Te5Tl5U (P-1, no. 2)
functional: r²SCAN+rVV10
unit cell volume (11 atoms): 406.9 Å³